Pt₃Rh in P4/mmm, substitutional Pd on the Pt site (site 1 of 2), +2.4% (001) epitaxial strain, dopant fraction 1/24 | HSE06 (remark: doubtful: it includes the strain energy of another functional's geometry) | substitutional energy 0.01 eV
C₁₁H₁₈N₆ in P1̄ | r2SCAN+rVV10 | average electron effective mass 4.20 m_e
bixbyite indium oxide, substitutional N on the O site | HSE06 | emission FWHM at 300 K for hole capture in charge state -1 0.57 eV
NbZr₃ in Cmcm | r2SCAN | formation energy from the elements 0.09 eV atom⁻¹
CsIrO₈P₂ in C2/m | r2SCAN | maximum spin moment within an atomic sphere 0.71 μ_B
F₆O₂V₃ in P1̄ | HSE06 | magnitude of the largest V magnetic moment within atomic spheres 1.51 μ_B | magnitude of the largest O magnetic moment within atomic spheres 0.17 μ_B
InAlSn2 in P4/mmm | r2SCAN | formation energy from the elements 0.20 eV atom⁻¹
AgB₂CuF₈ in P3̄m1 | r2SCAN + SOC (remark: The undoped crystal's own electrons and holes change the coefficient by 10 μV/K or more up to 10¹⁹ per cm³ at 600 K and up to 10²⁰ at 900 K, and the second set's often at heavier doping and lower temperature too. Those values, of which some even have their sign reversed, hang on the gap, and on giving electrons and holes the same relaxation time. r2SCAN usually makes a gap too narrow. HSE06 gives these bands a gap of 3.28 eV; The holes are so heavy that they may hop rather than move in bands, which the calculation assumes) | intrinsic σ/τ along the a axis at 900 K 0.034 ×10¹⁸ per Ω m s | intrinsic σ/τ along c at 900 K 0.033 ×10¹⁸ per Ω m s
tantalum monosulfide in P6̄m2 | r2SCAN | Fermi velocity (RMS average) 6.93 10⁵ m/s | plasma frequency along the a axis 6.28 eV | ω_p,b 6.28 eV | unscreened plasma frequency along c 8.03 eV
Cd₃LaPd₂ in P6/mmm | PBEsol | formation energy from the elements -0.49 eV atom⁻¹
Er₂HfS₅ in Pnma, Hf self-interstitial, optimal growth conditions for forming the defect | r2SCAN with HSE06 band edges (remark: further charges may be stable) | midgap formation energy 3.12 eV
Na3Pt10Si5 in R32 | r2SCAN | density of states at the Fermi level with spin-orbit coupling 0.33 per eV per atom | E_coh (SOC) 5.02 eV atom⁻¹